With GGA-PBEsol, we obtain for ScPb2VO6 [P4/mmm] a volume of the conventional unit cell (10 atoms) of 124.5 Å³.